DFT results

crystal & symmetry & theory & result \\
\hline
MnO2 & P42nm & DFT (r2SCAN) & unit-cell volume (6 atoms) 55.05 Å³ \\
tetragonal CsO2 & I4/mmm & DFT (r2SCAN) & unit-cell volume 138.2 Å³; number of formula units Z 2 \\
trigonal Al2CuNi2 & P3m1, no. 156 & r²SCAN+rVV10 & unit-cell volume 64.75 Å³; number of atoms in the cell 5 \\
rhombohedral ZnSc2O4 & R3m, no. 160 & DFT (r2SCAN) & unit-cell volume (hexagonal axes, 21 atoms) 258.8 Å³; volume per atom 12.32 Å³ \\
hexagonal AlZn4Na & P-6m2, no. 187 & DFT (r2SCAN) & unit-cell volume (6 atoms) 102.7 Å³ \\
tetragonal GeSb2Te4 & I-4m2, no. 119 & DFT (PBE) & unit-cell volume (14 atoms) 459.8 Å³ \\
tetragonal Na5PO4Te & P4/nmm, no. 129 & hybrid DFT (HSE06) & unit-cell volume 418.7 Å³; number of formula units Z 2; volume per atom 19.03 Å³ \\
rhombohedral Ni3PdGeSi3 & R3, no. 146 & DFT (PBEsol) & unit-cell volume (hexagonal axes) 295.0 Å³; number of atoms in the cell 24; volume per atom 12.29 Å³ \\
rhombohedral GaCuSTe & R3m, no. 160 & DFT (PBEsol) & unit-cell volume (hexagonal axes, Z = 3) 268.9 Å³; volume per atom 22.41 Å³ \\
CsKNa2Zn4P4 & I4mm & DFT (r2SCAN) & unit-cell volume (24 atoms) 555.9 Å³ \\
orthorhombic UMnF7 & Imma, no. 74 & r²SCAN+U & unit-cell volume (Z = 4) 697.0 Å³ \\
Ca2ZnSn & Fm-3m & DFT (r2SCAN) & unit-cell volume 426.7 Å³; number of formula units Z 4 \\
trigonal Sc2Mg2O5 & P-3, no. 147 & DFT (r2SCAN) & unit-cell volume 292.9 Å³; number of formula units Z 3; volume per atom 10.85 Å³ \\
tetragonal HgPb4Te5 & I4/mmm, no. 139 & PET-MAD-S 1.6 (machine-learned potential) & unit-cell volume (Z = 2) 679.9 Å³ \\
UGeO4 & I41/amd & DFT (r2SCAN) & unit-cell volume 327.5 Å³; number of formula units Z 4 \\
monoclinic Hf3SrBaS8 & Cm, no. 8 & DFT (r2SCAN) & unit-cell volume (Z = 2) 687.8 Å³ \\